Simulation summary

Within HSE06, H₅NO₁₀P₃Sm (P1̄, #2) (remark: 4f levels left out) is found to have a computed band-gap energy of 7.49 eV.